{"compound": "FeCoPt2Ni2", "space_group": "P-6m2, No. 187", "method": "EAM (force field)", "volume per atom [Å³/atom]": 12}
{"compound": "Pt2ZnAl", "space_group": "P4/mmm, No. 123", "method": "r2SCAN", "formation energy [eV atom⁻¹]": -0.8}
{"compound": "CoFeTa4O12", "space_group": "Cmmm, No. 65", "method": "r²SCAN+U and PBEsol+U", "clamped-ion dielectric permittivity ε(∞)": 5.83, "ε0 − ε∞": 26.6, "n": 2.41, "birefringence": 0.090, "sub-bandgap reflectance": 0.172, "αe [Å³ per formula unit]": 30.6}
{"compound": "Sr2AgCu2V3O12", "space_group": "C2/c, No. 15", "method": "r²SCAN+U", "theoretical density [g/cc]": 4.90, "formation energy with respect to competing phases [meV/atom]": 31}